Computed values

Formula, Symmetry, System, Functional, Remark, Result
Ca5(BO3)3F, Cm, point defect S_F, r²SCAN with HSE06 band edges, -, unpaired-electron count n_unp at a net charge of +1 0.00; unpaired-electron count n_unp at a net charge of 0 1; unpaired-electron count n_unp at a net charge of -1 0.00
Lu2O3, Ia-3, "point defect Hf_Lu, Wyckoff position 8a (0, 0, 0)", r²SCAN with HSE06 band edges, further charges may be stable, unpaired-electron count n_unp at a net charge of +1 0.00; unpaired-electron count n_unp at a net charge of 0 1
BaCa(CO3)2, P21/m, La on Ba's site, r²SCAN with HSE06 band edges, -, unpaired-electron count n_unp at a net charge of +1 0.00; unpaired-electron count n_unp at a net charge of -1 0.00; unpaired-electron count n_unp at a net charge of -2 1; unpaired-electron count n_unp at a net charge of -3 0.00
Be2SnGeP4, I-4, point defect V_Sn, r²SCAN with HSE06 band edges, -, unpaired-electron count n_unp at a net charge of +1 1; unpaired-electron count n_unp at a net charge of 0 0.00
V2O3(SeO3)2, P21/c, point defect O_i, r²SCAN+rVV10 with HSE06 band edges, -, unpaired-electron count n_unp at a net charge of +4 0.00; unpaired-electron count n_unp at a net charge of +3 1; unpaired-electron count n_unp at a net charge of +2 0.00; unpaired-electron count n_unp at a net charge of 0 0.00
monoclinic RbTaO3, C2/m, "Mo on Ta's site, site 4i at 0.26 0 0.7", r²SCAN with HSE06 band edges, -, unpaired-electron count n_unp at a net charge of +1 0.00; unpaired-electron count n_unp at a net charge of 0 1; unpaired-electron count n_unp at a net charge of -1 2
Tl3BSe3, P21/m, "point defect B_Se, crystallographic site 4f, (x, y, z) = (0.25, 0.58, 0.17)", r²SCAN+rVV10 with HSE06 band edges, "From another starting structure this defect rearranged the whole cell, so a lower form exists, its energies are upper limits, and its levels may be wrong", unpaired-electron count n_unp at a net charge of +1 0.00; unpaired-electron count n_unp at a net charge of 0 1; unpaired-electron count n_unp at a net charge of -1 0.00
LiSi2N3, Cmc21, point defect Si_i, r²SCAN with HSE06 band edges, -, unpaired-electron count n_unp at a net charge of +4 0.00; unpaired-electron count n_unp at a net charge of +3 1; unpaired-electron count n_unp at a net charge of +2 0.00; unpaired-electron count n_unp at a net charge of +1 1; unpaired-electron count n_unp at a net charge of 0 0.00; unpaired-electron count n_unp at a net charge of -1 1
SrIn2O4, Pnma, "point defect N_O, on the 4c site with fractional coordinates (0.29, 0.25, 0.83)", r²SCAN with HSE06 band edges, -, unpaired-electron count n_unp at a net charge of +1 2; unpaired-electron count n_unp at a net charge of 0 1; unpaired-electron count n_unp at a net charge of -1 0.00
HfTiO4, P2/c, Nb on Ti's site, r²SCAN with HSE06 band edges, further charges may be stable, unpaired-electron count n_unp at a net charge of +1 0.00; unpaired-electron count n_unp at a net charge of 0 1
NaZnP, P4/nmm, point defect V_P, r²SCAN with HSE06 band edges, further charges may be stable, unpaired-electron count n_unp at a net charge of +1 0.00; unpaired-electron count n_unp at a net charge of 0 1; unpaired-electron count n_unp at a net charge of -1 0.00
15R-SiC, -, point defect C_i, r²SCAN with HSE06 band edges, -, unpaired-electron count n_unp at a net charge of +2 0.00; unpaired-electron count n_unp at a net charge of +1 1; unpaired-electron count n_unp at a net charge of 0 2; unpaired-electron count n_unp at a net charge of -1 1
KH, Fm-3m, Sr on K's site, r²SCAN with HSE06 band edges, -, unpaired-electron count n_unp at a net charge of +1 0.00; unpaired-electron count n_unp at a net charge of 0 1
C-type Dy2O3, -, point defect Li_i, r²SCAN with HSE06 band edges, further charges may be stable, unpaired-electron count n_unp at a net charge of +1 0.00; unpaired-electron count n_unp at a net charge of 0 1
AgMg2AlTe4, I-42m, V on Mg's site, r²SCAN+rVV10 with HSE06 band edges, further charges may be stable, unpaired-electron count n_unp at a net charge of +1 2; unpaired-electron count n_unp at a net charge of 0 3; unpaired-electron count n_unp at a net charge of -1 4
InAlSb2, P-4m2, interstitial Sb, r²SCAN+rVV10 with HSE06 band edges, further charges may be stable, unpaired-electron count n_unp at a net charge of +3 0.00; unpaired-electron count n_unp at a net charge of +1 0.00; unpaired-electron count n_unp at a net charge of 0 1; unpaired-electron count n_unp at a net charge of -1 0.00